At the r²SCAN level, Sc5NS4 (space group I4/mmm) shows a reflectance (450 nm) of 9 %, a reflectance (550 nm) of 51 %, a reflectance (633 nm) of 66 % and a reflectance (650 nm) of 68 %.
According to r²SCAN, BaRhAuP (space group P4/nmm) has a reflectance (450 nm) of 35 %, a reflectance (550 nm) of 44 %, a reflectance (633 nm) of 43 % and a reflectance (650 nm) of 45 %.
According to r²SCAN, Cu6Zn8Ga (space group R-3) has a reflectance (450 nm) of 54 %, a reflectance (550 nm) of 69 %, a reflectance (633 nm) of 69 % and a reflectance (650 nm) of 70 %.
At the r²SCAN level, ZrNiRuZn (space group Pmmm) shows a reflectance (450 nm) of 52 %, a reflectance (550 nm) of 62 %, a reflectance (633 nm) of 61 % and a reflectance (650 nm) of 60 %.
At the r²SCAN level, SrMg5Au2 (space group Immm) shows a reflectance (450 nm) of 71 %, a reflectance (550 nm) of 75 %, a reflectance (633 nm) of 74 % and a reflectance (650 nm) of 74 %.
According to r²SCAN, Sr2Zn17 (space group R-3m) has a reflectance (450 nm) of 72 %, a reflectance (550 nm) of 71 %, a reflectance (633 nm) of 69 % and a reflectance (650 nm) of 68 %.
According to r²SCAN, La2Pd3Zn6 (space group P-62m) has a reflectance (450 nm) of 58 %, a reflectance (550 nm) of 65 %, a reflectance (633 nm) of 67 % and a reflectance (650 nm) of 68 %.
At the r²SCAN level, RhPtAuIn (space group Pmmm) shows a reflectance (450 nm) of 51 %, a reflectance (550 nm) of 56 %, a reflectance (633 nm) of 60 % and a reflectance (650 nm) of 61 %.
According to r²SCAN, Ba2Pt2Sn (space group C2/c) has a reflectance (450 nm) of 40 %, a reflectance (550 nm) of 52 %, a reflectance (633 nm) of 52 % and a reflectance (650 nm) of 52 %.
According to r²SCAN, Y3Ag4SnS8 (space group R-3m) has a reflectance (450 nm) of 25 %, a reflectance (550 nm) of 22 %, a reflectance (633 nm) of 27 % and a reflectance (650 nm) of 27 %.
According to r²SCAN, YbZnSn (space group P63mc) has a reflectance (450 nm) of 62 %, a reflectance (550 nm) of 60 %, a reflectance (633 nm) of 48 % and a reflectance (650 nm) of 47 %.
According to r²SCAN, MgIr5Al4 (space group P4/mmm) has a reflectance (450 nm) of 43 %, a reflectance (550 nm) of 46 %, a reflectance (633 nm) of 48 % and a reflectance (650 nm) of 48 %.